First-principles data

According to r²SCAN, FeNbTe<sub>3</sub> [P2<sub>1</sub>/m, monoclinic] has a formation energy of -0.38 eV atom⁻¹.

According to r²SCAN, Bi<sub>3</sub>O<sub>4</sub>Cl [C2/c, monoclinic] has a first-neighbor distance r(Bi–O) of 2.10 Å and a first-neighbor distance r(Bi–Cl) of 3.25 Å.